Simulation summary

r2SCAN+rVV10 run on GdSeI (Pmmn) finished: area-normalized exfoliation energy = 12.2 meV/Å^2, E_exf = 50 meV/atom, monolayer IP = 6.72 eV
r2SCAN+rVV10 run on NbMoTe4 (Pm) finished: area-normalized exfoliation energy = 25.3 meV/Å^2, E_exf = 97 meV/atom, monolayer IP = 5.32 eV
r2SCAN+rVV10 run on AgSbBr4 (C2/c) finished: area-normalized exfoliation energy = 14.2 meV/Å^2
r2SCAN+rVV10 run on Al2Si2O5(OH)4 (Cc) finished: area-normalized exfoliation energy = 33.3 meV/Å^2, E_exf = 45 meV/atom, exfoliation energy E_exf with the layer frozen at its bulk geometry = 49.6 meV/Å^2, work function difference ΔΦ between the two faces of the monolayer = 3.00 eV
r2SCAN+rVV10 run on Zn3In2Se6 (P3m1) finished: area-normalized exfoliation energy = 52.5 meV/Å^2, E_exf = 67 meV/atom, exfoliation energy relative to a lower-energy bulk stacking = 57.2 meV/Å^2, density of states D(EF) of the free-standing layer = 0.21 per eV per atom, monolayer band overlap = 0.47 eV
r2SCAN+rVV10 run on PdCrTe4 (P2/m) finished: area-normalized exfoliation energy = 29.9 meV/Å^2, exfoliation energy without dispersion correction = 12.98 meV/Å^2
r2SCAN+rVV10 run on BaCuSi (P4/nmm) finished: area-normalized exfoliation energy = 32.4 meV/Å^2, E_exf = 94 meV/atom, density of states D(EF) of the free-standing layer = 0.84 per eV per atom, monolayer work function = 2.53 eV, monolayer thickness t (top to bottom atomic plane) = 5.29 Å